Simulation summary

Q: What does r2SCAN give for AgAl?
A: The relative volume change upon formation from the pure elements is -0.38 %, the formation enthalpy ΔHf is -4.62 kJ/mol, the E_hull (compound itself excluded from the hull) is -4.62 kJ/mol, the Young's modulus E is 103.300 GPa, the bulk elastic modulus is 101.5 GPa and the shear modulus (μ) is 38.8 GPa.